Simulation summary

Q: What does r2SCAN meta-GGA give for YNi2Si2 (space group I4/mmm, #139)?
A: The resistivity at 300 K is 17.0 μΩ cm.

Q: What does r2SCAN+rVV10 give for WMoSe4 (space group P-6m2)?
A: The energy of formation is -0.68 eV per atom.

Q: What does r2SCAN meta-GGA give for Sr2Pd6Bi (space group C2/m, #12)?
A: The nearest neighbours (Pd–Bi) is 2.70 Å, the nearest neighbours (Pd–Pd) is 2.71 Å and the nearest neighbours (Sr–Pd) is 3.06 Å.

Task: estimate the r2SCAN+rVV10 result for KCeBr5 (space group C2/c, #15).
Answer: energy above hull 59 meV/atom, cohesive energy 3.60 eV/atom and density 3.91 g/cm³